Computed values

| Compound | Space group | Functional | Shear elastic modulus [GPa] | Young's modulus [GPa] | Poisson ratio (ν) | ρ [g/cm^3] | Bulk modulus (K) [GPa] | Elastic anisotropy (universal index) |
|---|---|---|---|---|---|---|---|---|
| C₉H₁₀O₄ | No. 1 | r2SCAN+rVV10 | 7.3 | 19.4 | 0.33 | 1.54 | 15.0 | 11 |